Nb2O3 (C2/c) | DFT-r2SCAN | cell volume V 226.0 Å³ | number of formula units Z 4
Cd₃HgSeTe₃ (P3m1, #156) | r2SCAN0 | unit cell volume 264.2 Å³ | number of formula units Z 1
niobium disilicide (NbSi₂) (P2₁/m, #11) | DFT-HSE06 | unit-cell volume (Z = 2) 88.90 Å³
dilithium disulfide (Li₂S₂) (P6₃/mmc, #194) | r2SCAN+rVV10 | unit cell volume (Z = 2) 129.1 Å³
Zr₂Co₂Ir₂ZnAl (P4̄m2, #115) | DFT-r2SCAN | cell volume 120.2 Å³ | number of atoms in the cell 8
Lu₈Y₇MnO₂₄ (C2/m, #12) | r2SCAN0 | unit cell volume (80 atoms) 1142 Å³
V₇Ru (I4/mmm, #139) | DFT-PBEsol | volume of the unit cell (Z = 2) 206.2 Å³ | volume per atom 12.89 Å³
LaRh2Si2 (I4/mmm) | DFT-PBEsol | conventional cell volume 171.4 Å³ | number of atoms in the cell 10
C15 NbCo₂ | r2SCAN+D4 | unit cell volume (Z = 8) 309.4 Å³
ZrSn2PtTe8 (C2/m) | PET-OMAD-S (machine-learned potential) | conventional cell volume 716.2 Å³ | number of atoms in the cell 24
AlBP₂ (R3m, #160) | PBE+D3 | volume of the unit cell (hexagonal axes) 191.0 Å³ | number of atoms in the cell 12
WTe2 (R3m) | rVV10 | unit-cell volume (hexagonal axes) 240.8 Å³ | number of atoms in the cell 9 | volume per atom 26.76 Å³
Cu3In2AlO6 (C2/m) | MACE-MPA-0+D3(BJ) (machine-learned potential) | cell volume 303.5 Å³ | number of formula units Z 2 | volume per atom 12.65 Å³
kesterite-type Cu₂ZnSiTe₄ | r2SCAN+rVV10 | volume of the conventional unit cell 419.2 Å³ | number of formula units Z 2 | volume per atom 26.20 Å³
Ca₄Cu₃Zn₂As₅ (P6₃/mmc, #194) | DFT-r2SCAN | volume of the conventional unit cell 564.8 Å³ | number of formula units Z 2
Hg3SiS2F6 (P-3m1) | r2SCAN+rVV10 | unit cell volume (12 atoms) 203.8 Å³